First-principles data

orthorhombic La3O11TaTi2 (No. 26) by r²SCAN => modulus of rigidity 70.5 GPa, modulus of elasticity in tension 181 GPa, Poisson ratio 0.29, ρ 6.51 g/cc, bulk modulus under hydrostatic loading 132 GPa, universal elastic anisotropy index 0.83
TeSe5 (C2), Br on Se's site, site 4c at 0.11 0.61 0.34, in the growth that favours it most by r2SCAN+rVV10 with HSE06 band edges => ΔH_f (E_F = E_VBM + E_g/2) 1.63 eV
B31 nickel monosilicide, (012)-oriented surface, spin polarization neglected by GGA-PBEsol => E_vac − E_F 4.69 eV [lab value: NiSi (Pnma): work function 4.84 eV (approximate value)]
substitutional Sn on Ge or Si sites at the Si0.5Ge0.5/Ge(001) interface, 0.78 x 10^14 cm^-2 by r²SCAN (remark: the alloy is an ordered stand-in) => segregation energy relative to bulk germanium -0.02 eV, segregation energy from bulk Si0.5Ge0.5 -0.02 eV, band offset shift (Si0.5Ge0.5 − Ge) 0.00 eV